W3Mo (P42/mmc) by MACE-MPA-0 (machine-learned potential) → volume of the conventional unit cell 129.5 Å³, number of atoms in the cell 8
TaW2Ru (Pm) by r²SCAN+SOC → cell volume V 63.25 Å³, number of formula units Z 1
LaPd<sub>3</sub>Sn (Imma) by GGA-PBEsol → volume of the conventional unit cell 401.2 Å³, number of formula units Z 4
LaScAs<sub>2</sub> (R-3m) by r2SCAN meta-GGA → unit cell volume (hexagonal axes) 299.4 Å³, number of formula units Z 3, volume per atom 24.95 Å³
PtPbSe (Pca2<sub>1</sub>) by GGA-PBEsol → cell volume 260.1 Å³, number of atoms in the cell 12
AlB (R3m) by GGA-PBEsol → volume of the conventional unit cell (hexagonal axes) 133.4 Å³, number of formula units Z 6
CuAl<sub>2</sub>S<sub>3</sub>I (Cm) by DFT-LDA → volume of the conventional unit cell 294.7 Å³, number of formula units Z 2
BrF (bromine monofluoride) (P2<sub>1</sub>2<sub>1</sub>2<sub>1</sub>) by r²SCAN+rVV10 → unit cell volume 350.6 Å³, number of formula units Z 8
Co4Pd3Pt (I4/mmm) by r2SCAN meta-GGA → unit-cell volume (16 atoms) 212.6 Å³
ScAl6GaP8 (P3m1) by PET-MAD-S 1.6 (machine-learned potential) → unit-cell volume 339.4 Å³, number of atoms in the cell 16, volume per atom 21.22 Å³
Mg<sub>2</sub>TiC<sub>2</sub> (P-3m1) by r²SCANh → unit cell volume (Z = 1) 67.60 Å³
BaNiSn<sub>6</sub> (R-3m) by r2SCAN meta-GGA → conventional cell volume (hexagonal axes, 24 atoms) 678.0 Å³